LuMn2Ga2C (P4/mmm) / r2SCAN / computed energy gap: 0.00 eV
AgAl₃Pd₂ (P4/mmm) / r2SCAN / spectral extent of optical hyperbolicity: 0.00 eV / average interband dielectric loss factor ε″ over the 800–2500 nm band: 7.0
Ag₂Al₂SSe₃ (C2) / PBEsol / average electron effective mass: 0.14 m_0
Pd₃PtTi₄ (Fmm2) / SOGGA / near-Fermi-level density of states (DOS, window half-width ≈ 0.2 eV): 1.119 states/eV per atom
Br₆LaNaRb₂ (P2₁/c) / r2SCAN+rVV10 / DOS effective mass md* of the conduction band: 36 m_0 / effective density of states for electrons at room temperature: 5.4e+21 cm⁻³ / energy difference between the first and second conduction bands: 0.00 eV / hole effective mass: 17 m_0 / density of states effective mass of holes: 19 m_0 / valence-band effective DOS at room temperature: 2.1e+21 cm⁻³
wurtzite gallium nitride (P6₃mc) / HSE06 / computed Eg (direct): 3.16 eV / computed band gap with SOC: 3.16 eV [experiment: band gap = 3.45 eV (hexagonal), band gap = 3.4 eV (bulk)]
Cu3Au-type Ni₃Sn, Hf atom occupying a Sn lattice site (Hf_Sn), 1 out of 8 / r2SCAN / ΔE_sub: -1.34 eV
Bi₂SSn₂Te₄ (Cm) / SevenNet-l3i5 (machine-learned potential) / maximum zone-centre vibrational frequency of the computational cell: 172.3 cm⁻¹
PbLuBi3Si3O13 (P63) / r2SCAN / density: 7.55 g/cm3 / formation energy with respect to competing phases: 13 meV per atom / E_coh per atom: 5.48 eV/atom
Co₅GaMn₄ (001) surface (P4/mmm) / r2SCAN / work function φ: 4.40 eV
AgO₈S₂Sb (R3̄) / r2SCAN + SOC / SOC-induced valence-band spin splitting: 0.00 meV / valence-band spin-splitting constant: 0.00 eV Å / magnitude of the conduction-band spin splitting: 0.00 meV / spin-splitting parameter α of the conduction band: 0.00 eV Å
Mo₅Ta₇ (Cmmm) / r2SCAN / bulk resistivity times mean free path along the axis where the product is largest: 12.0 ×10⁻¹⁶ Ω m²
beta-germanium diselenide (P2₁/c), missing Se atom (v_Se), 4e (0.17, 0.02, 0.19) / HSE06 (remark: further charges may be stable) / FWHM at room temperature of the luminescence from hole capture by a centre of charge -1: 0.44 eV
Al₂Ga₂S₇Sr₂Te (Cm), ε = +2.4% along [100], all other strain components zero / PBEsol / elastic strain energy: 2.299 meV per atom / tension-positive uniaxial stress: 1.241 GPa
SbScTe (100) surface (I4/mmm), 10.3 Å thick film / PBEsol / work function φ: 4.52 eV
C₂N₃Zr₅ (P6̄m2) / HSE06 / computed energy gap: 0.00 eV